NpCs$_5$Se$_6$ (space group C2/m, monoclinic) by r2SCAN+rVV10 -> magnitude of the spin contribution to the neptunium magnetic moment in the presence of SOC 1.92 μB, magnitude of the spin contribution to the selenium magnetic moment in the presence of SOC 0.21 μB
SnNbTi (space group Cmcm, orthorhombic) by r²SCAN -> magnitude of the spin contribution to the titanium magnetic moment in the presence of SOC 0.48 μB
Au2 Ce1 Ge1 Zn1 (space group #107) by r²SCAN -> magnitude of the spin contribution to the cerium magnetic moment in the presence of SOC 1.00 μB
Mn3Sb4(N2H4)2(OH)2S8 (space group P-1) by r2SCAN+rVV10 -> magnitude of the spin contribution to the manganese magnetic moment in the presence of SOC 4.10 μB
AuK$_2$TeO$_6$ (space group C2/m, monoclinic) by r²SCAN -> magnitude of the spin contribution to the oxygen magnetic moment in the presence of SOC 0.13 μB, total spin magnetic moment with spin-orbit coupling 0.97 μB per formula unit
V$_2$Co$_2$PbO$_8$ (space group I4$_1$cd, tetragonal) by r2SCAN+U -> magnitude of the spin contribution to the cobalt magnetic moment in the presence of SOC 2.58 μB
UCuNaSe$_3$ (space group Cmcm, orthorhombic) by r²SCAN -> magnitude of the spin contribution to the uranium magnetic moment in the presence of SOC 1.93 μB, total spin magnetic moment with spin-orbit coupling 1.89 μB per formula unit
Pu$_3$KCs$_2$O$_{12}$ (space group R-3m, rhombohedral) by r²SCAN -> magnitude of the spin contribution to the plutonium magnetic moment in the presence of SOC 0.95 μB, total spin magnetic moment with spin-orbit coupling 0.97 μB per formula unit
PuPtBr$_6$ (space group C2/m, monoclinic) by r2SCAN+rVV10 -> magnitude of the spin contribution to the plutonium magnetic moment in the presence of SOC 4.06 μB
Cr4Pt15Cu (space group P4/mmm) by r²SCAN -> magnitude of the spin contribution to the chromium magnetic moment in the presence of SOC 3.19 μB
Np$_3$CrNa$_4$N$_8$ (space group C2/m, monoclinic) by r²SCAN -> magnitude of the spin contribution to the chromium magnetic moment in the presence of SOC 2.51 μB, magnitude of the spin contribution to the nitrogen magnetic moment in the presence of SOC 0.13 μB, total spin magnetic moment with spin-orbit coupling 6.68 μB per formula unit
NpCa$_2$F$_8$ (space group I4/mmm, tetragonal) by r2SCAN+U -> magnitude of the spin contribution to the neptunium magnetic moment in the presence of SOC 2.53 μB, total spin magnetic moment with spin-orbit coupling 2.88 μB per formula unit
TlNiInCl6 (space group P312) by r2SCAN+U+rVV10 -> magnitude of the spin contribution to the nickel magnetic moment in the presence of SOC 1.68 μB
Ag3Bi3MnSe8 (space group R-3m) by r2SCAN+rVV10 -> magnitude of the spin contribution to the manganese magnetic moment in the presence of SOC 3.81 μB, total spin magnetic moment with spin-orbit coupling 3.29 μB per formula unit
Fe$_2$WB$_4$ (space group Immm, orthorhombic) by r²SCAN -> magnitude of the spin contribution to the iron magnetic moment in the presence of SOC 1.83 μB
AmLi$_3$O$_4$ (space group I4/mmm, tetragonal) by r²SCAN -> magnitude of the spin contribution to the americium magnetic moment in the presence of SOC 3.55 μB
PaLi$_2$Br$_6$ (space group P-31m, trigonal) by r2SCAN+rVV10 -> magnitude of the spin contribution to the protactinium magnetic moment in the presence of SOC 0.90 μB, total spin magnetic moment with spin-orbit coupling 0.93 μB per formula unit
InAuCe (space group P-62m, hexagonal) by r²SCAN -> magnitude of the spin contribution to the cerium magnetic moment in the presence of SOC 1.00 μB, total spin magnetic moment with spin-orbit coupling 1.06 μB per formula unit
Ga$_3$Pt$_{12}$Co (space group P4/mmm, tetragonal) by r²SCAN -> magnitude of the spin contribution to the cobalt magnetic moment in the presence of SOC 2.40 μB, total spin magnetic moment with spin-orbit coupling 3.36 μB per formula unit
PuRb$_2$Br$_6$ (space group Fm-3m, cubic) by r2SCAN+U -> magnitude of the spin contribution to the plutonium magnetic moment in the presence of SOC 3.82 μB
VAuTe$_4$ (space group P2/m, monoclinic) by r2SCAN+rVV10 -> magnitude of the spin contribution to the vanadium magnetic moment in the presence of SOC 2.06 μB
AuNiO$_2$ (space group P6$_3$/mmc, hexagonal) by r2SCAN+U -> magnitude of the spin contribution to the nickel magnetic moment in the presence of SOC 1.42 μB, magnitude of the spin contribution to the gold magnetic moment in the presence of SOC 0.14 μB, total spin magnetic moment with spin-orbit coupling 1.16 μB per formula unit
BaCu(TeO3)2 (space group C2/c) by r²SCAN -> magnitude of the spin contribution to the copper magnetic moment in the presence of SOC 0.65 μB
Pt$_6$Pd$_2$Ni$_3$ (space group P-1, triclinic) by r²SCAN -> magnitude of the spin contribution to the nickel magnetic moment in the presence of SOC 1.09 μB, magnitude of the spin contribution to the palladium magnetic moment in the presence of SOC 0.27 μB, magnitude of the spin contribution to the platinum magnetic moment in the presence of SOC 0.31 μB, total spin magnetic moment with spin-orbit coupling 5.38 μB per formula unit
ZnFrF$_4$ (space group I4/mcm, tetragonal) by r²SCAN -> magnitude of the spin contribution to the zinc magnetic moment in the presence of SOC 0.29 μB, magnitude of the spin contribution to the fluorine magnetic moment in the presence of SOC 0.17 μB
SnPtNi$_4$ (space group P6/mmm, hexagonal) by r²SCAN -> magnitude of the spin contribution to the nickel magnetic moment in the presence of SOC 0.57 μB, magnitude of the spin contribution to the platinum magnetic moment in the presence of SOC 0.14 μB, total spin magnetic moment with spin-orbit coupling 2.19 μB per formula unit
Ir$_2$EuGeSi (space group I4mm, tetragonal) by r²SCAN -> magnitude of the spin contribution to the europium magnetic moment in the presence of SOC 6.68 μB, total spin magnetic moment with spin-orbit coupling 6.87 μB per formula unit
Au$_2$PtFe (space group P4mm, tetragonal) by r²SCAN -> magnitude of the spin contribution to the iron magnetic moment in the presence of SOC 3.29 μB, magnitude of the spin contribution to the platinum magnetic moment in the presence of SOC 0.30 μB, total spin magnetic moment with spin-orbit coupling 3.52 μB per formula unit
CrCaTeO$_6$ (space group P-31c, trigonal) by r²SCAN -> magnitude of the spin contribution to the chromium magnetic moment in the presence of SOC 1.64 μB
Rb3W2Cl9 (space group P63/mmc) by r2SCAN+U+rVV10 -> magnitude of the spin contribution to the tungsten magnetic moment in the presence of SOC 1.73 μB
PtRh$_6$Fe$_2$ (space group C2/m, monoclinic) by r²SCAN -> magnitude of the spin contribution to the iron magnetic moment in the presence of SOC 3.34 μB
Cu$_3$Pt$_4$Ni$_2$ (space group C2/m, monoclinic) by r²SCAN -> magnitude of the spin contribution to the nickel magnetic moment in the presence of SOC 0.94 μB, magnitude of the spin contribution to the platinum magnetic moment in the presence of SOC 0.21 μB, total spin magnetic moment with spin-orbit coupling 2.57 μB per formula unit